{"compound": "Sr2CaBi2", "space_group": "Cmc2_1, #36", "method": "DFT (PBEsol)", "cell volume V [Å³]": 733.8, "number of atoms in the cell": 20}
{"compound": "CsCl-type PdAl", "method": "DFT (r2SCAN)", "volume of the unit cell [Å³]": 28.43, "number of atoms in the cell": 2}
{"compound": "MgAgCl3", "space_group": "R-3, #148", "method": "PET-OMAD-S (machine-learned potential)", "conventional cell volume (hexagonal axes) [Å³]": 647.3, "number of formula units Z": 6}
{"compound": "Cs2Ge2O3", "space_group": "R-3m, #166", "method": "DFT (r2SCAN)", "volume of the conventional unit cell (hexagonal axes, 21 atoms) [Å³]": 500.2}
{"compound": "Cd2HgZnS4", "space_group": "R3m", "method": "PET-OMat-S (machine-learned potential)", "volume of the unit cell (hexagonal axes, 24 atoms) [Å³]": 595.5}
{"compound": "ZnAlSn2As4", "space_group": "I-42m, #121", "method": "r²SCAN+rVV10", "unit cell volume (Z = 2) [Å³]": 413.8}
{"compound": "rosiaite-type SrSb2O6", "method": "DFT (PBEsol)", "conventional cell volume [Å³]": 131.1, "number of formula units Z": 1}
{"compound": "Li16Hf8WMo7O48", "space_group": "P1", "method": "r²SCAN+U", "conventional cell volume [Å³]": 903.2, "number of formula units Z": 1}
{"compound": "CdSn4Te5", "space_group": "I4, #79", "method": "DFT (r2SCAN)", "cell volume V (20 atoms) [Å³]": 628.3, "volume per atom [Å³]": 31.41}
{"compound": "InRuO3", "space_group": "R3c, #161", "method": "DFT (r2SCAN)", "volume of the unit cell (hexagonal axes, 30 atoms) [Å³]": 347.1}
{"compound": "CaO2", "space_group": "Pa-3, #205", "method": "DFT (r2SCAN)", "unit cell volume (Z = 4) [Å³]": 159.9}
{"compound": "NiCu3", "space_group": "Pm-3m, #221", "method": "DFT (r2SCAN)", "conventional cell volume (Z = 1) [Å³]": 44.52}